BaBi2O5 (Cmcm)
functional: r2SCAN
remark: has imaginary modes; may be too low, without LO-TO splitting
phonon cutoff frequency: 510 cm-1

Y3Rh3Ga8 (Immm)
functional: r2SCAN
phonon cutoff frequency: 258 cm-1
⟨ω_ph⟩: 149 cm-1
Debye temperature from the mean phonon frequency: 286 K
largest phonon DOS gap: 0 cm-1
phonon zero-point energy E_ZP: 27.7 meV atom⁻¹
isochoric specific heat capacity (298 K): 0.294 kJ/(kg K)